Calculated properties

| Compound | Space group | Case | Functional | Remark | CBM effective mass [m_e] |
|---|---|---|---|---|---|
| Fr2RbAt3 | P-3m1 | - | r2SCAN+rVV10 | - | 0.28 |
| Cs2Pb2NpS6 | C2/m | - | r2SCAN+rVV10 | - | 6.60 |
| CaGeTe2 | P4/mmm | - | r2SCAN meta-GGA | - | 0.09 |
| BaCu2Te2Se6 | P-1 | - | r2SCAN+rVV10 | - | 0.49 |
| Tl2CdZnF6 | P4/mmm | - | r2SCAN meta-GGA | - | 0.53 |
| Ce2ZrS5 | Pnma | - | r2SCAN meta-GGA | - | 1.30 |
| Tl2CdCl4 | Pbam | - | r2SCAN+rVV10 | - | 0.65 |
| B4O5F2 | C2/m | - | r2SCAN+rVV10 | - | 1.00 |
| CaF2 | Fm-3m | - | WC | - | 0.55 |
| CsHgTlCl6 | P312 | +1% uniaxial deformation along [11-20] | mBJ | - | 2.42 |
| LiScC | F-43m | - | r2SCAN meta-GGA | - | 0.87 |
| Cs2As3 | Fmmm | - | r2SCAN+rVV10 | - | 0.77 |
| PaI2Br2 | Pbam | - | r2SCAN+rVV10 | - | 13.00 |
| Cs3Dy2YS6 | C2/m | - | r2SCAN+rVV10 | - | 0.48 |
| Ba2PdPoO6 | Fm-3m | - | r2SCAN meta-GGA | - | 0.27 |
| triclinic CaGe2O5 | - | - | r2SCAN meta-GGA | - | 0.37 |
| COTe | R3m | at 1 GPa | rVV10 | - | 0.84 |
| CaSbO3 | R-3 | - | HSE06 hybrid DFT | - | 0.47 |
| SrMn3(CO3)4 | R32 | - | r2SCAN+U | - | 1.70 |
| Ag2PbCdCl6 | R-3 | - | r2SCAN+rVV10 | - | 0.63 |
| Ba2ICl3 | Cm | - | rVV10 | doubtful | 0.56 |
| Li2BaZrO4 | I-42m | - | MGGAC | - | 0.75 |
| Zn3FeCr8S16 | R3m | - | r2SCAN meta-GGA | - | 5.60 |
| CSe2 | P42/mnm | 2 GPa | HSE06 hybrid DFT | - | 0.63 |
| C32H24Br4N8O10Zn | P-1 | - | r2SCAN+rVV10 | - | 4.30 |
| rhombohedral LaAlO3 | R-3c | - | r2SCAN meta-GGA | - | 0.71 |
| Be2Mg2STe3 | Pmm2 | - | PBEsol+D3(BJ) | - | 0.27 |
| monoclinic Ga2S3 | - | - | GLLB-SC | - | 0.30 |
| Eu2TeBr2 | R-3m | - | r2SCAN+rVV10 | - | 0.55 |
| CuCdPu2O8 | Cmmm | - | r2SCAN meta-GGA | - | 2.30 |
| C2H8MgN2O4S2 | P21/c | 8 GPa | r2SCAN+D3(BJ) | - | 1.12 |
| Nb2FePtSn2 | I-42d | - | AK13 | doubtful | 0.27 |